At the r²SCAN + SOC level, Ag₂Cr₂TiS₆ in P3̄1m, #162 shows a MAE density of -0.059 MJ/m³ and a magnetic anisotropy ΔE of -0.037 meV per magnetic atom.
At the r²SCAN + SOC level, Fe₂Ni₅Pt₅ in C2/m, #12 shows a MAE density of 1.33 MJ/m³, a magnetocrystalline anisotropy field μ₀H_A of 3.6 T, a magnetic hardness parameter of 1.41, an upper bound on (BH)_max of 168 kJ/m³ and a total spin magnetisation (μ₀M_spin) of 0.92 T.
At the r²SCAN + SOC level, SrY₂MnN₄ in Cmcm, #63 shows a MAE density of 0.14 MJ/m³ and a magnetic anisotropy ΔE of 0.10 meV per magnetic atom.
At the r²SCAN + SOC level, Mn2AlC in R3m shows a MAE density of -0.85 MJ/m³ and a magnetic anisotropy ΔE of -0.12 meV per magnetic atom.
According to r²SCAN + SOC, CoNiRh in Imm2, #44 has a MAE density of 2.50 MJ/m³, a magnetic anisotropy ΔE of 0.28 meV per magnetic atom, a magnetocrystalline anisotropy field μ₀H_A of 5.2 T, a magnetic hardness parameter of 1.45, an upper bound on (BH)_max of 296 kJ/m³ and a total spin magnetisation (μ₀M_spin) of 1.22 T.
At the r²SCAN + SOC level, MnNi₅Pt₆ in Cmmm, #65 shows a MAE density of 2.17 MJ/m³, a magnetic anisotropy ΔE of 0.36 meV per magnetic atom, a magnetocrystalline anisotropy field μ₀H_A of 7.1 T, a magnetic hardness parameter of 2.15, an upper bound on (BH)_max of 118 kJ/m³ and a total spin magnetisation (μ₀M_spin) of 0.77 T.
At the r²SCAN + SOC level, strontium manganite (SrMnO₃) in C2/c, #15 shows a MAE density of 0.0078 MJ/m³ and a magnetic anisotropy ΔE of 0.0030 meV per magnetic atom.
According to r²SCAN + SOC, CsMnThS₃ in Cmcm, #63 has a MAE density of 0.29 MJ/m³, a magnetic anisotropy ΔE of 0.30 meV per magnetic atom, a magnetocrystalline anisotropy field μ₀H_A of 2.6 T, a magnetic hardness parameter of 2.16, an upper bound on (BH)_max of 15 kJ/m³ and a total spin magnetisation (μ₀M_spin) of 0.28 T.
At the r²SCAN + SOC level, Ti₃FeRu₄ in P4/mmm, #123 shows a MAE density of -0.84 MJ/m³, a magnetic anisotropy ΔE of -0.59 meV per magnetic atom and a total spin magnetisation (μ₀M_spin) of 0.45 T.
According to r²SCAN + SOC, HfMnSi in Pnma has a MAE density of 1.46 MJ/m³ and a magnetic anisotropy ΔE of 0.43 meV per magnetic atom.
At the r²SCAN + SOC level, NiPd₆Pt₂ in C2/m, #12 shows a MAE density of 2.96 MJ/m³, a magnetic anisotropy ΔE of 2.4 meV per magnetic atom, a magnetocrystalline anisotropy field μ₀H_A of 24 T, a magnetic hardness parameter of 6.13, an upper bound on (BH)_max of 20 kJ/m³ and a total spin magnetisation (μ₀M_spin) of 0.31 T.
At the r²SCAN + SOC level, Fe₂NiAu in P4/mmm, #123 shows a MAE density of 2.35 MJ/m³, a magnetic anisotropy ΔE of 0.26 meV per magnetic atom, a magnetocrystalline anisotropy field μ₀H_A of 3.9 T, a magnetic hardness parameter of 1.13, an upper bound on (BH)_max of 464 kJ/m³ and a total spin magnetisation (μ₀M_spin) of 1.53 T.
At the r²SCAN + SOC level, AgCrHfS₄ in Imma, #74 shows a MAE density of 0.036 MJ/m³.
At the r²SCAN + SOC level, ZrMnC in P-62m shows a MAE density of -0.43 MJ/m³, a magnetic anisotropy ΔE of -0.099 meV per magnetic atom and a total spin magnetisation (μ₀M_spin) of 0.82 T.
According to r²SCAN + SOC, K₂Co₃O₆ in C2, #5 has a MAE density of 0.36 MJ/m³ and a magnetic anisotropy ΔE of 0.29 meV per magnetic atom.
According to r²SCAN + SOC, Y₃AlVS₇ in P6₃, #173 has a MAE density of -0.021 MJ/m³ and a magnetic anisotropy ΔE of -0.033 meV per magnetic atom.
According to r²SCAN + SOC, RuRhPt₆ in C2/m, #12 has a MAE density of 0.98 MJ/m³, a magnetic anisotropy ΔE of 0.37 meV per magnetic atom, a magnetocrystalline anisotropy field μ₀H_A of 8.7 T, a magnetic hardness parameter of 3.92, an upper bound on (BH)_max of 16 kJ/m³ and a total spin magnetisation (μ₀M_spin) of 0.28 T.
At the r²SCAN + SOC level, ordered Zr₀.₅Ti₂.₅Co₂ in P4/mmm, #123 shows a MAE density of -0.045 MJ/m³, a magnetic anisotropy ΔE of -0.010 meV per magnetic atom and a total spin magnetisation (μ₀M_spin) of 0.27 T.
According to r²SCAN + SOC, Ti₃Fe₂Sn₃ in P6̄2m, #189 has a MAE density of -0.42 MJ/m³ and a magnetic anisotropy ΔE of -0.18 meV per magnetic atom.
According to r²SCAN + SOC, VFe2Pt6 in Fmmm has a MAE density of 2.15 MJ/m³, a magnetic anisotropy ΔE of 0.58 meV per magnetic atom, a magnetocrystalline anisotropy field μ₀H_A of 9.9 T, a magnetic hardness parameter of 3.00, an upper bound on (BH)_max of 60 kJ/m³ and a total spin magnetisation (μ₀M_spin) of 0.55 T.
According to r²SCAN + SOC, W₃FeB₃ in Cmcm, #63 has a MAE density of 7.19 MJ/m³, a magnetic anisotropy ΔE of 3.2 meV per magnetic atom, a magnetocrystalline anisotropy field μ₀H_A of 70 T, a magnetic hardness parameter of 11.61, an upper bound on (BH)_max of 13 kJ/m³ and a total spin magnetisation (μ₀M_spin) of 0.26 T.
At the r²SCAN + SOC level, Mn₂FeAlO₆ in P1, #1 shows a MAE density of 1.07 MJ/m³, a magnetic anisotropy ΔE of 0.22 meV per magnetic atom, a magnetocrystalline anisotropy field μ₀H_A of 7.6 T, a magnetic hardness parameter of 3.26, an upper bound on (BH)_max of 25 kJ/m³ and a total spin magnetisation (μ₀M_spin) of 0.36 T.
At the r²SCAN + SOC level, Mg₂MnAl₃S₈ in R3̄m, #166 shows a MAE density of -0.0087 MJ/m³, a magnetic anisotropy ΔE of -0.014 meV per magnetic atom and a total spin magnetisation (μ₀M_spin) of 0.18 T.
According to r²SCAN + SOC, MgCo3O6 in C2 has a MAE density of 0.40 MJ/m³ and a magnetic anisotropy ΔE of 0.24 meV per magnetic atom.